Crystal & Symmetry & Theory & Bulk modulus B0 [GPa] \\
\hline
LaZn3Al & I4mm & PBEsol & 79 \\